Calculations on ZnTiO3 [Cmc21] with r2SCAN yield a band gap energy E_g at T = 300 K (r2SCAN) of 2.01 eV. Experimentally, ZnTiO3 (R-3) has a band gap of 3.06 eV.